DFT results

crystal; space group; method; result
Mn2NiSi; F-43m, no. 216; r2SCAN; "states at the Fermi level per eV per atom of its element (Mn 3d) 0.70; states at the Fermi level per eV per atom of its element (Ni 3d) 0.53; states at the Fermi level per eV per atom of its element (Si 3p) 0.31"
ScTi2Al3; Imma; r2SCAN; "states at the Fermi level per eV per atom of its element (Sc 3d) 0.70; states at the Fermi level per eV per atom of its element (Ti 3d) 0.95; states at the Fermi level per eV per atom of its element (Al 3p) 0.20"
WNi2RhPt2; Pmc2_1, no. 26; r2SCAN; "states at the Fermi level per eV per atom of its element (W 5d) 0.69; states at the Fermi level per eV per atom of its element (Ni 3d) 0.95; states at the Fermi level per eV per atom of its element (Rh 4d) 0.66; states at the Fermi level per eV per atom of its element (Pt 5d) 0.62"
Sr3Ga2Al2; C2/m, no. 12; r2SCAN; "states at the Fermi level per eV per atom of its element (Sr 4d) 0.39; states at the Fermi level per eV per atom of its element (Ga 4s) 0.020; states at the Fermi level per eV per atom of its element (Ga 4p) 0.65; states at the Fermi level per eV per atom of its element (Al 3p) 0.30"
AcPtH2; R-3m, no. 166; r2SCAN; "states at the Fermi level per eV per atom of its element (Ac 6d) 0.81; states at the Fermi level per eV per atom of its element (Ac 5f) 0.089; states at the Fermi level per eV per atom of its element (Pt 5d) 0.13; states at the Fermi level per eV per atom of its element (H 1s) 0.023"
L12-ordered Pt3Cu; -; r2SCAN; "states at the Fermi level per eV per atom of its element (Pt 5d) 0.78; states at the Fermi level per eV per atom of its element (Cu 3d) 0.31"
HfOs; Pm-3m, no. 221; r2SCAN; "states at the Fermi level per eV per atom of its element (Hf 5d) 0.12; states at the Fermi level per eV per atom of its element (Os 5d) 0.059"
Ni8ZnGe2; Immm; r2SCAN; "states at the Fermi level per eV per atom of its element (Ni 3d) 0.71; states at the Fermi level per eV per atom of its element (Zn 3d) 0.013; states at the Fermi level per eV per atom of its element (Ge 4s) 0.046; states at the Fermi level per eV per atom of its element (Ge 4p) 0.22"